Within BLYP, K6Yb3P5S20 (space group C2/c) is found to have a spin moment of Yb of 0.55 μB.
xenotime ytterbium phosphate was studied in r2SCAN0, where its spin moment of Yb equals 1.00 μB.